Simulation summary

LiMn11Ge11O33(CO3) (P1) by HSE06 -> unit-cell volume 715.2 Å³, number of formula units Z 1
HfCrN$_{2}$ (#187) by SevenNet-0 (machine-learned potential) -> unit cell volume (4 atoms) 41.63 Å³
CsSnGaF$_{6}$ (#1) by LDA -> volume of the conventional unit cell 151.4 Å³, number of formula units Z 1, volume per atom 16.83 Å³
YbBiO$_{4}$ (#141) by r2SCAN -> unit cell volume 356.8 Å³, number of formula units Z 4
Ti$_{2}$AgCu (#99) by r2SCAN -> cell volume 61.88 Å³, number of formula units Z 1
stishovite (SiO$_{2}$) by BKS (force field) -> conventional cell volume 45.75 Å³, number of formula units Z 2
Ba₃₅GdGe₁₆O₄ (Pm, No. 6) by r²SCANh -> conventional cell volume 2008 Å³, number of atoms in the cell 56
W$_{3}$P (#223) by optB88-vdW -> unit cell volume 119.5 Å³, number of atoms in the cell 8